Calculated properties

## Sn2SSe [I41/amd]
optB88-vdW results
unit cell volume (16 atoms): 440.7 Å³

## tantalum diselenide [#166]
r2SCAN+D3(BJ) results
unit cell volume (hexagonal axes, 18 atoms): 400.5 Å³
volume per atom: 22.25 Å³

## CdZn2O3 [#186]
DFT (PBE) results
unit cell volume: 166.2 Å³
number of atoms in the cell: 12

## CsAgTe2 [P4/nmm]
r2SCAN+rVV10 results
unit cell volume (Z = 2): 282.8 Å³

## KPuIrO6 [#74]
r2SCAN+U results
unit cell volume (36 atoms): 589.7 Å³

## lutetium orthovanadate [#13]
WC results
unit cell volume: 130.2 Å³
number of atoms in the cell: 12

## 2H delafossite silver aluminate
hybrid DFT (HSE06) results
unit cell volume: 88.24 Å³
number of atoms in the cell: 8

## InAl2N3 [#156]
DFT (r2SCAN) results
unit cell volume (6 atoms): 72.35 Å³